Calculations on HfCr2AlC2 (space group P63/mmc) with PET-OMat-S (machine-learned potential) yield an isotropic shear modulus μ (Hill approximation) of 110.3 GPa, a Young's modulus E in the Hill approximation of 266.6 GPa, an elastic constant C11 of 307.5 GPa, an elastic constant C12 of 97.05 GPa, an elastic constant C13 of 77.90 GPa and an elastic constant C33 of 259.7 GPa.
Calculations on Pb2SSe (space group C2/m, monoclinic) with GGA-PBEsol yield an isotropic shear modulus μ (Hill approximation) of 31.18 GPa, a Young's modulus E in the Hill approximation of 79.01 GPa, a polycrystalline Poisson's ratio ν (Hill average) of 0.267, a speed of sound (longitudinal, polycrystalline) of 3.486 km/s and a transverse acoustic velocity vT in polycrystalline form of 1.966 km/s.
With PET-MAD-S 1.6 (machine-learned potential), we obtain for Al2AsInPSb (space group C2, monoclinic) an isotropic shear modulus μ (Hill approximation) of 31.22 GPa, a Young's modulus E in the Hill approximation of 80.03 GPa, a maximum phonon frequency at Γ (simulation cell) of 386.5 cm-1, a mixing energy relative to InAl2P2Sb and InAl2As2Sb in the Imm2 structure of 0.081 meV atom⁻¹, a polycrystalline Poisson's ratio ν (Hill average) of 0.282 and a Vickers hardness (empirical model) of 4.714 GPa.
With PET-OMat-S (machine-learned potential), we obtain for Al2Ir2MnNiSc2 (space group P-4m2, tetragonal) an isotropic shear modulus μ (Hill approximation) of 41.33 GPa, a Young's modulus E in the Hill approximation of 112.5 GPa, an elastic constant C11 of 210.2 GPa, an elastic constant C12 of 75.50 GPa, an elastic constant C13 of 128.8 GPa and an elastic constant C33 of 137.6 GPa.
Calculations on BrCdCl2Cs (space group P4/mmm, tetragonal) with PET-OMAD-S+D3(BJ) (machine-learned potential) yield an isotropic shear modulus μ (Hill approximation) of 16.47 GPa, a Young's modulus E in the Hill approximation of 42.87 GPa, an elastic constant C11 of 68.65 GPa, an elastic constant C12 of 21.38 GPa, an elastic constant C13 of 19.07 GPa and an elastic constant C33 of 67.15 GPa.
With PET-OMAD-S+D3(BJ) (machine-learned potential), we obtain for Ag2SrTe2 (space group I4/mmm, tetragonal) an isotropic shear modulus μ (Hill approximation) of 26.55 GPa, a Young's modulus E in the Hill approximation of 69.63 GPa, an elastic constant C11 of 98.09 GPa, an elastic constant C12 of 39.55 GPa, an elastic constant C13 of 42.48 GPa and an elastic constant C33 of 110.1 GPa.
With PET-OMAD-S+D3(BJ) (machine-learned potential), we obtain for half-Heusler TiIrSb (space group F-43m) an isotropic shear modulus μ (Hill approximation) of 41.80 GPa, a Young's modulus E in the Hill approximation of 114.3 GPa, an elastic constant C11 of 191.0 GPa, an elastic constant C12 of 120.6 GPa, an elastic constant C44 of 46.89 GPa and a polycrystalline Poisson's ratio ν (Hill average) of 0.368.
With GGA-PBEsol, we obtain for Pd8Pt4Ti3Zr (space group I4/mmm, tetragonal) an isotropic shear modulus μ (Hill approximation) of 108.2 GPa, a Young's modulus E in the Hill approximation of 279.5 GPa, a maximum phonon frequency at Γ (simulation cell) of 226.7 cm-1, a mixing energy relative to ZrPtPd2 and TiPtPd2 in the P4/mmm structure of 4.091 meV atom⁻¹, a polycrystalline Poisson's ratio ν (Hill average) of 0.292 and a speed of sound (longitudinal, polycrystalline) of 5.316 km/s.
With GGA-PBEsol, we obtain for SrZnBiH (space group P3m1) an isotropic shear modulus μ (Hill approximation) of 29.32 GPa, a Young's modulus E in the Hill approximation of 71.75 GPa, an elastic constant C11 of 102.8 GPa, an elastic constant C12 of 31.67 GPa and an elastic constant C13 of 21.35 GPa.
Calculations on Be2Sn2P3As (space group C2) with SevenNet-0+D3(BJ) (machine-learned potential) yield an isotropic shear modulus μ (Hill approximation) of 24.21 GPa, a Young's modulus E in the Hill approximation of 65.67 GPa, a polycrystalline Poisson's ratio ν (Hill average) of 0.356, a speed of sound (longitudinal, polycrystalline) of 4.955 km/s, a transverse acoustic velocity vT in polycrystalline form of 2.340 km/s and a Debye temperature from elastic constants of 289.4 K.
Calculations on TiTa2B4 (space group Immm) with PET-OMAD-S (machine-learned potential) yield an isotropic shear modulus μ (Hill approximation) of 209.4 GPa, a Young's modulus E in the Hill approximation of 493.2 GPa, a polycrystalline Poisson's ratio ν (Hill average) of 0.178, a speed of sound (longitudinal, polycrystalline) of 7.040 km/s, a transverse acoustic velocity vT in polycrystalline form of 4.408 km/s and a Debye temperature from elastic constants of 671.5 K.
With PET-OMat-S (machine-learned potential), we obtain for Au2InSn (space group Cm, monoclinic) an isotropic shear modulus μ (Hill approximation) of 6.29 GPa, a Young's modulus E in the Hill approximation of 18.26 GPa, a maximum phonon frequency at Γ (simulation cell) of 131.8 cm-1, a ΔE vs. R3m order of 13.63 meV atom⁻¹, a polycrystalline Poisson's ratio ν (Hill average) of 0.452 and a speed of sound (longitudinal, polycrystalline) of 2.573 km/s.
With vdW-DF2, we obtain for MnNiF6 (space group R-3) an isotropic shear modulus μ (Hill approximation) of 35.67 GPa, a Young's modulus E in the Hill approximation of 83.05 GPa, an elastic constant C11 of 77.43 GPa, an elastic constant C12 of -2.36 GPa, an elastic constant C13 of 36.35 GPa and an elastic constant C33 of 109.0 GPa.
Calculations on N2Zr3 (space group Immm, orthorhombic) with PET-OMat-S (machine-learned potential) yield an isotropic shear modulus μ (Hill approximation) of 98.17 GPa, a Young's modulus E in the Hill approximation of 248.0 GPa, a polycrystalline Poisson's ratio ν (Hill average) of 0.263, a speed of sound (longitudinal, polycrystalline) of 6.702 km/s, a transverse acoustic velocity vT in polycrystalline form of 3.800 km/s and a Debye temperature from elastic constants of 513.1 K.
With MACE-MPA-0 (machine-learned potential), we obtain for La4CuO7 (space group C2/m) an isotropic shear modulus μ (Hill approximation) of 48.33 GPa, a Young's modulus E in the Hill approximation of 127.4 GPa, a polycrystalline Poisson's ratio ν (Hill average) of 0.318, a speed of sound (longitudinal, polycrystalline) of 5.253 km/s, a transverse acoustic velocity vT in polycrystalline form of 2.716 km/s and a Debye temperature from elastic constants of 363.5 K.
With SevenNet-0 (machine-learned potential), we obtain for AgF6Rh (space group R-3, rhombohedral) (remark: doubtful: it relaxed to a cell whose proportions differ from the given one's by over 8%) an isotropic shear modulus μ (Hill approximation) of 6.96 GPa, a Young's modulus E in the Hill approximation of 17.83 GPa, an elastic constant C11 of 20.00 GPa, an elastic constant C12 of 5.29 GPa, an elastic constant C13 of 13.02 GPa and an elastic constant C33 of 27.18 GPa.